Computed values

r2SCAN gives NiPd3Au4 (space group I4/mmm) a worst-axis ρ0λ of 18.5 ×10⁻¹⁶ Ω m².
r2SCAN gives Fe4Ni15Si (space group P4/mmm) a worst-axis ρ0λ of 16.0 ×10⁻¹⁶ Ω m² and a spin polarization of the current of 67 %.
r2SCAN predicts that Sc2Mn5AlB2 (space group P4/mbm) has a worst-axis ρ0λ of 30.3 ×10⁻¹⁶ Ω m² and a spin polarization of the current of 57 %.
r2SCAN predicts that ScMgRh2Ga2 (space group P-3m1) has a worst-axis ρ0λ of 30.1 ×10⁻¹⁶ Ω m².
r2SCAN predicts that SrPtIn5 (space group P4/mmm) has a worst-axis ρ0λ of 19.9 ×10⁻¹⁶ Ω m².
r2SCAN predicts that La3Ge4Si2 (space group C2/m) has a worst-axis ρ0λ of 23.3 ×10⁻¹⁶ Ω m².
r2SCAN predicts that Zr4AuGeC2 (space group P-6m2) has a worst-axis ρ0λ of 45.4 ×10⁻¹⁶ Ω m².
r2SCAN predicts that Hf3CSb (space group Cmcm) has a worst-axis ρ0λ of 35.1 ×10⁻¹⁶ Ω m².
r2SCAN gives Pd5Cd (space group Cmmm) a worst-axis ρ0λ of 13.4 ×10⁻¹⁶ Ω m².
r2SCAN gives Y2Ag3MgSe6 (space group C2/m) a worst-axis ρ0λ of 168 ×10⁻¹⁶ Ω m².
r2SCAN gives Y5NbN6 (space group C2/m) a worst-axis ρ0λ of 19.6 ×10⁻¹⁶ Ω m².
r2SCAN predicts that ScRh2Si (space group I4/mmm) has a worst-axis ρ0λ of 62.1 ×10⁻¹⁶ Ω m².
r2SCAN gives Ti6Co2Ni (space group Fmmm) a worst-axis ρ0λ of 15.0 ×10⁻¹⁶ Ω m² and a spin polarization of the current of 39 %.
r2SCAN predicts that La2Pd3Zn6 (space group P-62m) has a worst-axis ρ0λ of 19.7 ×10⁻¹⁶ Ω m².
r2SCAN predicts that La2Zn3In (space group Fmmm) has a worst-axis ρ0λ of 28.2 ×10⁻¹⁶ Ω m² and a spin polarization of the current of 22 %.
r2SCAN predicts that PrCo2In (space group Pmma) has a worst-axis ρ0λ of 33.3 ×10⁻¹⁶ Ω m² and a spin polarization of the current of 43 %.
r2SCAN predicts that AcC2 (space group I4/mmm) has a worst-axis ρ0λ of 16.0 ×10⁻¹⁶ Ω m².
r2SCAN+rVV10 predicts that La2SeS (space group Pmmn) has a worst-axis ρ0λ of 17.6 ×10⁻¹⁶ Ω m².
r2SCAN gives Ta3Fe8In (space group P3m1) a worst-axis ρ0λ of 23.7 ×10⁻¹⁶ Ω m² and a spin polarization of the current of -12 %.
r2SCAN gives Ti2Co3In (space group P-3m1) a worst-axis ρ0λ of 27.6 ×10⁻¹⁶ Ω m² and a spin polarization of the current of 99 %.
r2SCAN predicts that W3Cr13 (space group Amm2) has a worst-axis ρ0λ of 43.7 ×10⁻¹⁶ Ω m² and a spin polarization of the current of 17 %.
r2SCAN gives Ni6AlGe (space group P4/mmm) a worst-axis ρ0λ of 13.6 ×10⁻¹⁶ Ω m².
r2SCAN predicts that Sr3WN3 (space group Cmcm) has a worst-axis ρ0λ of 74.2 ×10⁻¹⁶ Ω m² and a spin polarization of the current of 10 %.
r2SCAN gives Ti2Nb3Si4 (space group P21/c) a worst-axis ρ0λ of 25.9 ×10⁻¹⁶ Ω m².
r2SCAN predicts that Sr4Pd3In (space group Pmm2) has a worst-axis ρ0λ of 60.3 ×10⁻¹⁶ Ω m².
r2SCAN gives PrPdGa (space group Pnma) a worst-axis ρ0λ of 25.6 ×10⁻¹⁶ Ω m².
r2SCAN gives Y4CTe2Se (space group P2/m) a worst-axis ρ0λ of 50.5 ×10⁻¹⁶ Ω m².
r2SCAN gives PtAu2Sn6 (space group P-31m) a worst-axis ρ0λ of 16.2 ×10⁻¹⁶ Ω m².
r2SCAN gives SrLaPt2P2 (space group P63/mmc) a worst-axis ρ0λ of 703 ×10⁻¹⁶ Ω m².
r2SCAN gives Ca9Sn3N2 (space group P-3m1) a worst-axis ρ0λ of 48.4 ×10⁻¹⁶ Ω m² and a spin polarization of the current of -19 %.
r2SCAN gives Ti3Cu2Ga4 (space group C2/m) a worst-axis ρ0λ of 31.1 ×10⁻¹⁶ Ω m².
r2SCAN predicts that BaPdPt2 (space group R-3m) has a worst-axis ρ0λ of 78.7 ×10⁻¹⁶ Ω m².